Simulation summary

AM05 run on YLaNi₄Ga₂ in #187 finished: unit cell volume = 133.9 Å³, number of formula units Z = 1, volume per atom = 16.73 Å³
MACE-MPA-0 (machine-learned potential) run on HfAgIn in #194 finished: unit cell volume (6 atoms) = 122.4 Å³, volume per atom = 20.40 Å³
rigid-ion Morse (force field) run on natisite-type Li₂TiSiO₅ (remark: doubtful: it relaxed to a cell whose proportions differ from the given one's by over 8%) finished: unit cell volume (Z = 2) = 175.1 Å³, volume per atom = 9.728 Å³
PET-OMat-S (machine-learned potential) run on CaO₂ in #71 finished: unit cell volume (6 atoms) = 78.74 Å³
LAK run on Sc₂O₂S in #164 finished: unit cell volume = 69.55 Å³, number of formula units Z = 1
r2SCAN run on CaZnGa in #194 finished: unit cell volume = 127.4 Å³, number of formula units Z = 2
PBE run on δ-Ni₂Al₃ finished: unit cell volume (5 atoms) = 69.40 Å³
r2SCAN run on Rh3Ge2 in Pnma finished: unit cell volume (Z = 4) = 303.6 Å³, volume per atom = 15.18 Å³
SevenNet-l3i5 (machine-learned potential) run on Si2CGe in R3m finished: unit cell volume (hexagonal axes) = 187.9 Å³, number of formula units Z = 3, volume per atom = 15.66 Å³
r2SCANh run on orthorhombic I finished: unit cell volume (8 atoms) = 356.2 Å³
PBEsol run on ScAl₃N₄ in #31 finished: unit cell volume = 180.3 Å³, number of atoms in the cell = 16
r2SCAN+rVV10 run on NbSnTeS₂Se in #8 finished: unit cell volume = 624.4 Å³, number of atoms in the cell = 24
AM05 run on BaLaBiCl₈ in #5 finished: unit cell volume (22 atoms) = 587.1 Å³
r2SCAN+SOC run on Lu₄Si₃GeS₄ in #121 finished: unit cell volume = 456.5 Å³, number of formula units Z = 2
r2SCAN+rVV10 run on CdTe in P-3m1 finished: unit cell volume (4 atoms) = 134.5 Å³, volume per atom = 33.62 Å³
HSEsol run on chiral clathrate Ba₆Ge₂₅ finished: unit cell volume (124 atoms) = 3028 Å³, volume per atom = 24.42 Å³